Simulation summary

Q: What does r2SCAN give for orthorhombic In3Zn2La3 (space group Immm, No. 71)?
A: The hull distance is 80 meV atom⁻¹, the cohesive energy is 3.28 eV/atom, the density of states at the Fermi energy is 0.47 per eV per atom, the Sommerfeld parameter γ from the bare DOS at E_F is 8.88 mJ/(mol K²) and the mass density is 7.04 g cm⁻³.

Task: estimate the r2SCAN result for rhombohedral Np3MnLi3Se8 (space group R-3m, No. 166).
Answer: hull distance 37 meV atom⁻¹, cohesive energy 4.27 eV/atom, density of states at the Fermi energy 0.42 per eV per atom, Sommerfeld parameter γ from the bare DOS at E_F 15.0 mJ/(mol K²), mass density 6.37 g cm⁻³ and formation energy E_f calculated with spin–orbit coupling (SOC) -1.496 eV/atom

Task: estimate the r2SCAN+rVV10 result for rhombohedral Ac2SI2 (space group R-3m, No. 166).
Answer: hull distance 0.0 meV atom⁻¹, cohesive energy 4.67 eV/atom, density of states at the Fermi energy 0.26 per eV per atom, Sommerfeld parameter γ from the bare DOS at E_F 3.05 mJ/(mol K²), mass density 6.63 g cm⁻³ and formation energy E_f calculated with spin–orbit coupling (SOC) -1.917 eV/atom

Q: What does r2SCAN give for hexagonal SnZnMn4C2 (space group P-6m2, No. 187)?
A: The hull distance is 102 meV atom⁻¹, the cohesive energy is 4.10 eV/atom, the density of states at the Fermi energy is 0.35 per eV per atom, the Sommerfeld parameter γ from the bare DOS at E_F is 6.56 mJ/(mol K²), the mass density is 7.11 g cm⁻³ and the formation energy E_f calculated with spin–orbit coupling (SOC) is 0.010 eV/atom.

Q: What does r2SCAN give for Ba2PdIn7 (space group P-4m2)?
A: The hull distance is 50 meV atom⁻¹, the cohesive energy is 3.02 eV/atom, the density of states at the Fermi energy is 0.45 per eV per atom, the Sommerfeld parameter γ from the bare DOS at E_F is 10.5 mJ/(mol K²) and the mass density is 6.85 g cm⁻³.

Q: What does r2SCAN give for tetragonal GaMg8 (space group I4/mmm, No. 139)?
A: The hull distance is 35 meV atom⁻¹, the cohesive energy is 1.86 eV/atom, the density of states at the Fermi energy is 0.35 per eV per atom, the Sommerfeld parameter γ from the bare DOS at E_F is 7.47 mJ/(mol K²) and the mass density is 2.26 g cm⁻³.

Task: estimate the r2SCAN+rVV10 result for monoclinic Au2CuBr6 (space group P2_1/c, No. 14).
Answer: hull distance 23 meV atom⁻¹, cohesive energy 2.51 eV/atom, density of states at the Fermi energy 0.06 per eV per atom, Sommerfeld parameter γ from the bare DOS at E_F 1.35 mJ/(mol K²), mass density 6.43 g cm⁻³ and formation energy E_f calculated with spin–orbit coupling (SOC) -0.211 eV/atom

Task: estimate the r2SCAN result for tetragonal Ni2ScB2 (space group I4/mmm, No. 139).
Answer: hull distance 17 meV atom⁻¹, cohesive energy 5.75 eV/atom, density of states at the Fermi energy 0.60 per eV per atom, Sommerfeld parameter γ from the bare DOS at E_F 7.10 mJ/(mol K²) and mass density 6.05 g cm⁻³

Q: What does r2SCAN give for Mg3AgAu4 (space group P4/mmm)?
A: The hull distance is 6 meV atom⁻¹, the cohesive energy is 3.19 eV/atom, the density of states at the Fermi energy is 0.26 per eV per atom, the Sommerfeld parameter γ from the bare DOS at E_F is 4.88 mJ/(mol K²), the mass density is 11.52 g cm⁻³ and the formation energy E_f calculated with spin–orbit coupling (SOC) is -0.481 eV/atom.

Task: estimate the r2SCAN result for Nb3V3Ir2 (space group R32).
Answer: hull distance 48 meV atom⁻¹, cohesive energy 6.42 eV/atom, density of states at the Fermi energy 0.53 per eV per atom, Sommerfeld parameter γ from the bare DOS at E_F 9.92 mJ/(mol K²), mass density 11.06 g cm⁻³ and formation energy E_f calculated with spin–orbit coupling (SOC) -0.487 eV/atom

Q: What does r2SCAN give for orthorhombic ScB12C2 (space group Imma, No. 74)?
A: The hull distance is 5 meV atom⁻¹, the cohesive energy is 6.50 eV/atom, the density of states at the Fermi energy is 0.07 per eV per atom, the Sommerfeld parameter γ from the bare DOS at E_F is 2.4 mJ/(mol K²) and the mass density is 3.02 g cm⁻³.

Q: What does r2SCAN give for tetragonal AlZn3Y (space group I4mm, No. 107)?
A: The hull distance is 29 meV atom⁻¹, the cohesive energy is 2.81 eV/atom, the density of states at the Fermi energy is 0.33 per eV per atom, the Sommerfeld parameter γ from the bare DOS at E_F is 3.90 mJ/(mol K²) and the mass density is 5.74 g cm⁻³.